## PdPt6 (space group C2/m, #12)
PBEsol+DMFT results
electronic specific heat coefficient: 31.437 mJ/(mol K²)

## CaFeN3 (space group Cmcm, #63)
PBEsol+DMFT results
electronic specific heat coefficient: 10.835 mJ/(mol K²)

## SrNiCuZn (space group R3m)
PBEsol+DMFT results
electronic specific heat coefficient: 5.300 mJ/(mol K²)

## FeSi (space group Pm-3m)
PBEsol+DMFT results
electronic specific heat coefficient: 1.898 mJ/(mol K²)
measured: FeSi (cubic, P213): Sommerfeld coefficient 5.1 mJ/(mol K²) (linear term below 0.1 K, from defect-induced carriers)

## Sc2Ni9Ga (space group P4/mmm)
PBEsol+DMFT results
electronic specific heat coefficient: 52.01 mJ/(mol K²)

## NbWO4 (110) (space group I4_1md, #109), 4.9 Å thick
PBEsol+DMFT results
electronic specific heat coefficient: 2.448 mJ/(mol K²)

## MnCrS4 (space group P-3m1, #164), SL with (m, n) = (2, 2)
PBEsol+DMFT results
electronic specific heat coefficient: 20.016 mJ/(mol K²)

## Ru2Co5 (space group R-3m, #166)
PBEsol+DMFT results
electronic specific heat coefficient: 87.71 mJ/(mol K²)

## Nb4Mn4Ru4Al3Ga (space group P-43m, #215)
PBEsol+DMFT results
electronic specific heat coefficient: 95.82 mJ/(mol K²)

## Co5PtAl6 (space group Cmmm, #65)
PBEsol+DMFT results
electronic specific heat coefficient: 38.71 mJ/(mol K²)

## 1T-VTe2 (space group P-3m1, #164), -3% biaxial strain parallel to (0001)
PBEsol+DMFT results
electronic specific heat coefficient: 16.293 mJ/(mol K²)

## V2CN (space group Amm2, #38), with the lattice vectors of Ta2CN
PBEsol+DMFT results
electronic specific heat coefficient: 6.412 mJ/(mol K²)

## Cr3As (space group Pm-3n, #223)
PBEsol+DMFT results
electronic specific heat coefficient: 9.900 mJ/(mol K²)

## Co5AgAl6 (space group Cmmm, #65)
PBEsol+DMFT results
electronic specific heat coefficient: 43.36 mJ/(mol K²)

## Co2PtNi3Al6, (100) film, about 12 Å thick ({102} on the underlying tetragonal axes), with Ir for the outermost Co
PBEsol+DMFT results
electronic specific heat coefficient: 20.29 mJ/(mol K²)

## Co3GaAl2In (space group C2/m, #12)
PBEsol+DMFT results
electronic specific heat coefficient: 22.239 mJ/(mol K²)

## RuCoAl (space group Cmcm), +1.6% biaxial strain in the (001) plane, other dimensions held
PBEsol+DMFT results
electronic specific heat coefficient: 52.86 mJ/(mol K²)

## Fe4HfSi3 (space group P4/mmm), -3% biaxial strain in the (001) plane
PBEsol+DMFT results
electronic specific heat coefficient: 9.624 mJ/(mol K²)

## Co3Pd (0001) (space group P6_3/mmc, #194), 8.2 Å thick
PBEsol+DMFT results
electronic specific heat coefficient: 161.88 mJ/(mol K²)

## FeRhAl2 (space group P4/mmm, #123)
PBEsol+DMFT results
electronic specific heat coefficient: 11.612 mJ/(mol K²)

## MoPt2Ni2 (space group C2/m, #12)
PBEsol+DMFT results
electronic specific heat coefficient: 11.700 mJ/(mol K²)

## AgCu2InS4 (space group I-42m, #121)
PBEsol+DMFT results
electronic specific heat coefficient: 17.824 mJ/(mol K²)

## bcc V
PBEsol+DMFT results
electronic specific heat coefficient: 5.547 mJ/(mol K²)
measured: Sommerfeld coefficient 9.82 mJ/(mol K²)

## YCo (space group Cmcm, #63)
PBEsol+DMFT results
electronic specific heat coefficient: 4.836 mJ/(mol K²)

## IrCo (space group Pnma), (010) surface, 8.4 Å film
PBEsol+DMFT results
electronic specific heat coefficient: 19.104 mJ/(mol K²)

## IrPtNi2Si2 (space group P4mm, #99)
PBEsol+DMFT results
electronic specific heat coefficient: 6.966 mJ/(mol K²)

## TiTa2AlC2 (space group P6_3/mmc, #194)
PBEsol+DMFT results
electronic specific heat coefficient: 3.540 mJ/(mol K²)

## La2PdMgSb2O2 (space group P-4m2, #115)
PBEsol+DMFT results
electronic specific heat coefficient: 4.928 mJ/(mol K²)

## MnCrSi2 (space group P21)
PBEsol+DMFT results
electronic specific heat coefficient: 23.336 mJ/(mol K²)

## CaRh5 (space group P6/mmm, #191)
PBEsol+DMFT results
electronic specific heat coefficient: 25.194 mJ/(mol K²)

## WMn2Ga (space group Fm-3m)
PBEsol+DMFT results
electronic specific heat coefficient: 26.668 mJ/(mol K²)

## TiS (space group P-6m2, #187)
PBEsol+DMFT results
electronic specific heat coefficient: 0.868 mJ/(mol K²)